Computed values

Crystal & Symmetry & Method & Result \\
\hline
indium(I) selenide & C2/m & PBEsol & cell volume V (Z = 4) 314.8 Å³ \\
Ga$_4$AlAsSb$_4$ & Cm & PBEsol & cell volume V 551.2 Å³; number of formula units Z 2 \\
bismuth scandate & R3m & PBE & cell volume V (hexagonal axes) 227.1 Å³; number of formula units Z 3; volume per atom 15.14 Å³ \\
Y5Sc & Cm & r2SCAN & cell volume V 386.9 Å³; number of formula units Z 2; volume per atom 32.24 Å³ \\
Sc$_2$InAl$_3$Mg$_3$O$_{12}$ & Cm & r2SCAN & cell volume V (Z = 2) 457.8 Å³; volume per atom 10.90 Å³ \\
hexagonal nickel(II) selenide & - & RPBE & cell volume V (4 atoms) 63.79 Å³; volume per atom 15.95 Å³ \\
Pd2 Si2 Tb1 & #139 & r2SCAN & cell volume V (10 atoms) 169.9 Å³ \\
Lu$_2$WO$_6$ & P4$_2$/mnm & r2SCAN & cell volume V (Z = 2) 232.7 Å³ \\
RbNaPbO3 & C2/c & r2SCAN & cell volume V (24 atoms) 414.5 Å³ \\
alpha-calcium silicon nitride & - & vdW-DF-cx & cell volume V (64 atoms) 769.3 Å³ \\
MnWO4 & P2/c & PBEsol, at 300 K with vibrations, on the crystal relaxed again in that & cell volume V (Z = 2) 134.4 Å³; volume per atom 11.20 Å³ \\
Hf3ZrIr4As4 & P-43m & AM05 & cell volume V 222.7 Å³; number of atoms in the cell 12 \\